Calculated properties

[r2SCAN meta-GGA] K2AuCuS2 [C2/m], on the lattice of K2AuCuSe2: lowest optical phonon at the zone centre (negative if imaginary) = 46.57 cm⁻¹, mean electronic relative permittivity = 4.300, long-wavelength refractive index (mean over directions) = 2.074
[DFT (PBEsol)] LuY4 [I4/m]: lowest optical phonon at the zone centre (negative if imaginary) = 83.84 cm⁻¹, resistivity from phonons at 300 K (in the basal plane) = 43.85 μΩ cm, resistivity from phonons at 300 K (along c) = 35.69 μΩ cm, electron-phonon coupling constant λ = 0.528, electrons' mean free path at 300 K = 2.961 nm
[r2SCAN meta-GGA] Ir2PdGa3 [No. 123], +3% shear strain between [100] and [001]: lowest optical phonon at the zone centre (negative if imaginary) = 43.50 cm⁻¹
[HSE06 hybrid DFT] SrTi2Ir3 [No. 123]: lowest optical phonon at the zone centre (negative if imaginary) = 64.63 cm⁻¹
[MACE-MPA-0 (machine-learned potential)] TaRuCo [P63/mmc], -1.5% uniaxial strain along [0001]: lowest optical phonon at the zone centre (negative if imaginary) = 89.13 cm⁻¹
[DFT (PBEsol)] AgAuHgSiSeTe3 [P1]: lowest optical phonon at the zone centre (negative if imaginary) = 13.83 cm⁻¹
[GFN1-xTB (tight binding)] Sn3Ge8Si [No. 156]: lowest optical phonon at the zone centre (negative if imaginary) = 24.08 cm⁻¹
[HSE06 hybrid DFT] VNi5 [No. 12]: lowest optical phonon at the zone centre (negative if imaginary) = 172.7 cm⁻¹